Simulation summary

Crystal, Space group, Theory, Result
IrRu7O16, Immm, r2SCAN, mean linear thermal expansion (1000 K) 6.2 ppm/K; mean linear thermal expansion (1300 K) 6.3 ppm/K
Ni2SrP2, I4/mmm, r2SCAN, mean linear thermal expansion (100 K) 9.0 ppm/K; mean linear thermal expansion (200 K) 12.2 ppm/K; mean linear thermal expansion (300 K) 13.2 ppm/K; mean linear thermal expansion (400 K) 13.6 ppm/K; mean linear thermal expansion (500 K) 13.8 ppm/K; mean linear thermal expansion (700 K) 13.9 ppm/K
15R-ZnS, R3m, r2SCAN, mean linear thermal expansion (1000 K) 8.3 ppm/K; mean linear thermal expansion (1300 K) 8.4 ppm/K
beta-In2S3, -, r2SCAN, mean linear thermal expansion (1000 K) 10.2 ppm/K; mean linear thermal expansion (1300 K) 10.2 ppm/K
Al6Hf6N, Fd-3m, r2SCAN, mean linear thermal expansion (1000 K) 8.6 ppm/K; mean linear thermal expansion (1300 K) 8.6 ppm/K
BaAl2O7B2, R32, r2SCAN, mean linear thermal expansion (1000 K) -0.3 ppm/K; mean linear thermal expansion (1300 K) -0.1 ppm/K
orthorhombic ZnSiN2, Pna21, r2SCAN, mean linear thermal expansion (1000 K) 6.5 ppm/K; mean linear thermal expansion (1300 K) 6.6 ppm/K
ordered Ga0.75Al0.25Sb, P-43m, r2SCAN+rVV10, mean linear thermal expansion (100 K) 2.9 ppm/K; mean linear thermal expansion (200 K) 5.3 ppm/K; mean linear thermal expansion (300 K) 6.0 ppm/K; mean linear thermal expansion (400 K) 6.3 ppm/K; mean linear thermal expansion (500 K) 6.4 ppm/K; mean linear thermal expansion (700 K) 6.5 ppm/K